Simulation summary

PtSi3P2 (P1), electrons | HSE06 with spin–orbit coupling | thermopower S with 1e+18 carriers/cm³ at 300 K -365 uV/K | thermopower S with 1e+19 carriers/cm³ at 300 K -180 uV/K | thermopower S with 1e+20 carriers/cm³ at 300 K -59 uV/K | thermopower S with 1e+21 carriers/cm³ at 300 K -43 uV/K
Ag$_{2}$HgSiSe$_{2}$S$_{2}$ (C2), holes | r2SCAN with spin–orbit coupling (remark: The undoped crystal's own electrons and holes change the coefficient by 10 μV/K or more up to 10¹⁸ per cm³ at 600 K and up to 10¹⁹ at 900 K, and the second set's often at heavier doping and lower temperature too. Those values, of which some even have their sign reversed, hang on the gap, and on giving electrons and holes the same relaxation time. r2SCAN usually makes a gap too narrow. HSE06 gives these bands a gap of 1.25 eV) | thermopower S with 1e+18 carriers/cm³ at 300 K 559 uV/K | thermopower S with 1e+19 carriers/cm³ at 300 K 363 uV/K | thermopower S with 1e+20 carriers/cm³ at 300 K 180 uV/K | thermopower S with 1e+21 carriers/cm³ at 300 K 59 uV/K
Ca$_{4}$SbPO (I4mm), electrons | r2SCAN with spin–orbit coupling | thermopower S with 1e+18 carriers/cm³ at 300 K -364 uV/K | thermopower S with 1e+19 carriers/cm³ at 300 K -178 uV/K | thermopower S with 1e+20 carriers/cm³ at 300 K -55 uV/K
MgZn$_{2}$TeO$_{6}$ (C2/c), holes | HSE06 with spin–orbit coupling | thermopower S with 1e+18 carriers/cm³ at 300 K 774 uV/K | thermopower S with 1e+19 carriers/cm³ at 300 K 576 uV/K | thermopower S with 1e+20 carriers/cm³ at 300 K 378 uV/K | thermopower S with 1e+21 carriers/cm³ at 300 K 181 uV/K
AgCu$_{2}$NbSe$_{4}$ (P$\bar{4}$2m), electrons | r2SCAN with spin–orbit coupling | thermopower S with 1e+18 carriers/cm³ at 300 K -514 uV/K | thermopower S with 1e+19 carriers/cm³ at 300 K -318 uV/K | thermopower S with 1e+20 carriers/cm³ at 300 K -145 uV/K | thermopower S with 1e+21 carriers/cm³ at 300 K -70 uV/K
BeS (P63mc), electrons | r2SCAN with spin–orbit coupling | thermopower S with 1e+18 carriers/cm³ at 300 K -500 uV/K | thermopower S with 1e+19 carriers/cm³ at 300 K -305 uV/K | thermopower S with 1e+20 carriers/cm³ at 300 K -127 uV/K | thermopower S with 1e+21 carriers/cm³ at 300 K -23 uV/K
BaWO$_{4}$ (Cmcm), holes | HSE06 with spin–orbit coupling | thermopower S with 1e+18 carriers/cm³ at 300 K 738 uV/K | thermopower S with 1e+19 carriers/cm³ at 300 K 540 uV/K | thermopower S with 1e+20 carriers/cm³ at 300 K 348 uV/K | thermopower S with 1e+21 carriers/cm³ at 300 K 184 uV/K
Rb$_{3}$CuO$_{2}$ (P2$_{1}$/c), holes | r2SCAN with spin–orbit coupling (remark: The undoped crystal's own electrons and holes change the coefficient by 10 μV/K or more up to 10¹⁸ per cm³ at 900 K, and the second set's often at heavier doping and lower temperature too. Those values hang on the gap, and on giving electrons and holes the same relaxation time. r2SCAN usually makes a gap too narrow. HSE06 gives these bands a gap of 3.05 eV; The holes are so heavy that they may hop rather than move in bands, which the calculation assumes) | thermopower S with 1e+18 carriers/cm³ at 300 K 787 uV/K | thermopower S with 1e+19 carriers/cm³ at 300 K 588 uV/K | thermopower S with 1e+20 carriers/cm³ at 300 K 390 uV/K | thermopower S with 1e+21 carriers/cm³ at 300 K 189 uV/K
Cu$_{2}$ZrSe$_{2}$S (C2/m), electrons | r2SCAN with spin–orbit coupling (remark: The undoped crystal's own electrons and holes change the coefficient by 10 μV/K or more up to 10¹⁸ per cm³ at 600 K and up to 10¹⁹ at 900 K, and the second set's often at heavier doping and lower temperature too. Those values hang on the gap, and on giving electrons and holes the same relaxation time. r2SCAN usually makes a gap too narrow) | thermopower S with 1e+18 carriers/cm³ at 300 K -517 uV/K | thermopower S with 1e+19 carriers/cm³ at 300 K -321 uV/K | thermopower S with 1e+20 carriers/cm³ at 300 K -146 uV/K | thermopower S with 1e+21 carriers/cm³ at 300 K -21 uV/K
Ba5Nb4O15 (P-3m1), holes | HSE06 with spin–orbit coupling | thermopower S with 1e+18 carriers/cm³ at 300 K 752 uV/K | thermopower S with 1e+19 carriers/cm³ at 300 K 554 uV/K | thermopower S with 1e+20 carriers/cm³ at 300 K 356 uV/K | thermopower S with 1e+21 carriers/cm³ at 300 K 164 uV/K
BaSrMgP2 (Cmc21), holes | HSE06 with spin–orbit coupling | thermopower S with 1e+18 carriers/cm³ at 300 K 483 uV/K | thermopower S with 1e+19 carriers/cm³ at 300 K 290 uV/K | thermopower S with 1e+20 carriers/cm³ at 300 K 133 uV/K | thermopower S with 1e+21 carriers/cm³ at 300 K 55 uV/K
Sr$_{4}$OF$_{6}$ (P4$_{2}$/nmc), electrons | r2SCAN with spin–orbit coupling | thermopower S with 1e+18 carriers/cm³ at 300 K -418 uV/K | thermopower S with 1e+19 carriers/cm³ at 300 K -226 uV/K | thermopower S with 1e+20 carriers/cm³ at 300 K -75 uV/K
CuBe$_{2}$GaTe$_{4}$ (I$\bar{4}$2m), holes | r2SCAN with spin–orbit coupling (remark: The undoped crystal's own electrons and holes change the coefficient by 10 μV/K or more up to 10¹⁸ per cm³ at 900 K, and the second set's often at heavier doping and lower temperature too. Those values hang on the gap, and on giving electrons and holes the same relaxation time. r2SCAN usually makes a gap too narrow. HSE06 gives these bands a gap of 1.37 eV) | thermopower S with 1e+18 carriers/cm³ at 300 K 364 uV/K | thermopower S with 1e+19 carriers/cm³ at 300 K 195 uV/K | thermopower S with 1e+20 carriers/cm³ at 300 K 98 uV/K | thermopower S with 1e+21 carriers/cm³ at 300 K 35 uV/K
Bi$_{2}$O$_{3}$ (P6$_{3}$mc), holes | r2SCAN with spin–orbit coupling | thermopower S with 1e+18 carriers/cm³ at 300 K 673 uV/K | thermopower S with 1e+19 carriers/cm³ at 300 K 475 uV/K | thermopower S with 1e+20 carriers/cm³ at 300 K 277 uV/K | thermopower S with 1e+21 carriers/cm³ at 300 K 78 uV/K
FePSe (P21/c), electrons | r2SCAN with spin–orbit coupling (remark: The undoped crystal's own electrons and holes change the coefficient by 10 μV/K or more up to 10¹⁹ per cm³ at 900 K, and the second set's often at heavier doping and lower temperature too. Those values hang on the gap, and on giving electrons and holes the same relaxation time. r2SCAN usually makes a gap too narrow) | thermopower S with 1e+18 carriers/cm³ at 300 K -767 uV/K | thermopower S with 1e+19 carriers/cm³ at 300 K -569 uV/K | thermopower S with 1e+20 carriers/cm³ at 300 K -372 uV/K | thermopower S with 1e+21 carriers/cm³ at 300 K -188 uV/K
HgAl2Se4 (Fd-3m), electrons | r2SCAN with spin–orbit coupling | thermopower S with 1e+18 carriers/cm³ at 300 K -167 uV/K | thermopower S with 1e+19 carriers/cm³ at 300 K -52 uV/K
CaAs$_{2}$ (P2$_{1}$/m), holes | r2SCAN with spin–orbit coupling (remark: The undoped crystal's own electrons and holes change the coefficient by 10 μV/K or more up to 10¹⁹ per cm³ at 300 K, up to 10¹⁹ at 600 K and up to 10²⁰ at 900 K, and the second set's often at heavier doping and lower temperature too. Those values, of which some even have their sign reversed, hang on the overlap, and on giving electrons and holes the same relaxation time. r2SCAN can close a real gap) | thermopower S with 1e+20 carriers/cm³ at 300 K 43 uV/K | thermopower S with 1e+21 carriers/cm³ at 300 K 37 uV/K
CaC$_{2}$ (I4/mmm), electrons | HSE06 with spin–orbit coupling | thermopower S with 1e+18 carriers/cm³ at 300 K -469 uV/K | thermopower S with 1e+19 carriers/cm³ at 300 K -274 uV/K | thermopower S with 1e+20 carriers/cm³ at 300 K -106 uV/K | thermopower S with 1e+21 carriers/cm³ at 300 K -25 uV/K
ordered In$_{0.5}$Al$_{0.5}$N (Pna2$_{1}$), electrons | r2SCAN with spin–orbit coupling | thermopower S with 1e+18 carriers/cm³ at 300 K -299 uV/K | thermopower S with 1e+19 carriers/cm³ at 300 K -125 uV/K | thermopower S with 1e+20 carriers/cm³ at 300 K -34 uV/K
Sr2CoTaO6 (Fm-3m), CB electrons | r2SCAN+U with spin–orbit coupling | thermopower S with 1e+18 carriers/cm³ at 300 K -670 uV/K | thermopower S with 1e+19 carriers/cm³ at 300 K -472 uV/K | thermopower S with 1e+20 carriers/cm³ at 300 K -273 uV/K | thermopower S with 1e+21 carriers/cm³ at 300 K -85 uV/K
rock-salt TbP, electrons | HSE | thermopower S with 1e+18 carriers/cm³ at 300 K -5 uV/K | thermopower S with 1e+19 carriers/cm³ at 300 K -5 uV/K | thermopower S with 1e+20 carriers/cm³ at 300 K -6 uV/K | thermopower S with 1e+21 carriers/cm³ at 300 K -16 uV/K
BaAl$_{2}$Si$_{2}$ (Pnma), holes | r2SCAN with spin–orbit coupling (remark: The undoped crystal's own electrons and holes change the coefficient by 10 μV/K or more up to 10²⁰ per cm³ at 300 K, up to 10²⁰ at 600 K and up to 10²¹ at 900 K, and the second set's often at heavier doping and lower temperature too. Those values, of which some even have their sign reversed, hang on the overlap, and on giving electrons and holes the same relaxation time. r2SCAN can close a real gap. HSE06 gives these bands no gap) | thermopower S with 1e+18 carriers/cm³ at 300 K 4 uV/K | thermopower S with 1e+19 carriers/cm³ at 300 K 5 uV/K | thermopower S with 1e+20 carriers/cm³ at 300 K 8 uV/K | thermopower S with 1e+21 carriers/cm³ at 300 K 27 uV/K
ordered CuBSe$_{1.5}$S$_{0.5}$ (C2), electrons | HSE06 with spin–orbit coupling | thermopower S with 1e+18 carriers/cm³ at 300 K -381 uV/K | thermopower S with 1e+19 carriers/cm³ at 300 K -193 uV/K | thermopower S with 1e+20 carriers/cm³ at 300 K -74 uV/K | thermopower S with 1e+21 carriers/cm³ at 300 K -34 uV/K
Bi$_{2}$TeO$_{6}$ (P2$_{1}$/c), electrons | HSE06 with spin–orbit coupling | thermopower S with 1e+18 carriers/cm³ at 300 K -692 uV/K | thermopower S with 1e+19 carriers/cm³ at 300 K -494 uV/K | thermopower S with 1e+20 carriers/cm³ at 300 K -298 uV/K | thermopower S with 1e+21 carriers/cm³ at 300 K -116 uV/K
ordered Sc$_{2}$Se$_{2.5}$S$_{0.5}$ (C2/m), electrons | HSE06 with spin–orbit coupling | thermopower S with 1e+18 carriers/cm³ at 300 K -482 uV/K | thermopower S with 1e+19 carriers/cm³ at 300 K -284 uV/K | thermopower S with 1e+20 carriers/cm³ at 300 K -94 uV/K
lizardite (Mg$_{3}$Si$_{2}$O$_{5}$(OH)$_{4}$) (P31m), holes | r2SCAN with spin–orbit coupling | thermopower S with 1e+18 carriers/cm³ at 300 K 754 uV/K | thermopower S with 1e+19 carriers/cm³ at 300 K 555 uV/K | thermopower S with 1e+20 carriers/cm³ at 300 K 358 uV/K | thermopower S with 1e+21 carriers/cm³ at 300 K 165 uV/K
LaCO (C2/m), holes | r2SCAN with spin–orbit coupling | thermopower S with 1e+18 carriers/cm³ at 300 K 666 uV/K | thermopower S with 1e+19 carriers/cm³ at 300 K 468 uV/K | thermopower S with 1e+20 carriers/cm³ at 300 K 272 uV/K | thermopower S with 1e+21 carriers/cm³ at 300 K 102 uV/K
elpasolite K$_{2}$LiAlF$_{6}$, electrons | HSE06 with spin–orbit coupling | thermopower S with 1e+18 carriers/cm³ at 300 K -418 uV/K | thermopower S with 1e+19 carriers/cm³ at 300 K -226 uV/K | thermopower S with 1e+20 carriers/cm³ at 300 K -75 uV/K
K$_{2}$NaAlP$_{2}$ (Ibam), electrons | r2SCAN with spin–orbit coupling | thermopower S with 1e+18 carriers/cm³ at 300 K -494 uV/K | thermopower S with 1e+19 carriers/cm³ at 300 K -299 uV/K | thermopower S with 1e+20 carriers/cm³ at 300 K -125 uV/K | thermopower S with 1e+21 carriers/cm³ at 300 K -44 uV/K
Ag2TeS (Cmc21), electrons | r2SCAN with spin–orbit coupling (remark: The undoped crystal's own electrons and holes change the coefficient by 10 μV/K or more up to 10²⁰ per cm³ at 300 K, up to 10²¹ at 600 K and up to 10²¹ at 900 K, and the second set's often at heavier doping and lower temperature too. Those values hang on the overlap, and on giving electrons and holes the same relaxation time. r2SCAN can close a real gap. HSE06 gives these bands no gap) | thermopower S with 1e+18 carriers/cm³ at 300 K -17 uV/K | thermopower S with 1e+19 carriers/cm³ at 300 K -17 uV/K | thermopower S with 1e+20 carriers/cm³ at 300 K -17 uV/K | thermopower S with 1e+21 carriers/cm³ at 300 K -16 uV/K
tetragonal SrSi$_{2}$, holes | r2SCAN with spin–orbit coupling (remark: The undoped crystal's own electrons and holes change the coefficient by 10 μV/K or more up to 10²¹ per cm³ at 300 K, up to 10²¹ at 600 K and up to 10²¹ at 900 K, and the second set's often at heavier doping and lower temperature too. Those values, of which some even have their sign reversed, hang on the overlap, and on giving electrons and holes the same relaxation time. r2SCAN can close a real gap. HSE06 gives these bands no gap) | thermopower S with 1e+18 carriers/cm³ at 300 K -1 uV/K | thermopower S with 1e+19 carriers/cm³ at 300 K -1 uV/K | thermopower S with 1e+20 carriers/cm³ at 300 K -1 uV/K | thermopower S with 1e+21 carriers/cm³ at 300 K 1 uV/K
ordered Ba$_{0.75}$Sr$_{0.25}$S (Cmmm), electrons | r2SCAN with spin–orbit coupling | thermopower S with 1e+18 carriers/cm³ at 300 K -499 uV/K | thermopower S with 1e+19 carriers/cm³ at 300 K -304 uV/K | thermopower S with 1e+20 carriers/cm³ at 300 K -131 uV/K | thermopower S with 1e+21 carriers/cm³ at 300 K -33 uV/K